{"formula": "α-yttrium fluorosulfide", "xc": "DFT-r2SCAN", "1D u_rms(Y) at 298 K [Å]": 0.071, "1D u_rms(S) at 298 K [Å]": 0.074, "1D u_rms(F) at 298 K [Å]": 0.088}
{"formula": "C10H14N2O5", "sg": "P1, triclinic", "xc": "DFT-HSE06", "calculated smallest direct gap [eV]": 4.44, "calculated band gap in the presence of spin-orbit coupling [eV]": 4.44}
{"formula": "KAu2AsO4", "sg": "I222, orthorhombic", "xc": "DFT-r2SCAN", "lowest zone-center optical phonon frequency (negative if imaginary) [cm-1]": 47.86}
{"formula": "CrNiIr6", "sg": "P4/mmm, tetragonal", "xc": "DFT-r2SCAN", "absolute local spin moment on Cr including SOC [μ_B]": 2.24, "absolute local spin moment on Ni including SOC [μ_B]": 0.86, "absolute local spin moment on Ir including SOC [μ_B]": 0.35, "total spin moment M_spin with spin–orbit coupling (SOC) [μB per formula unit]": 0.66}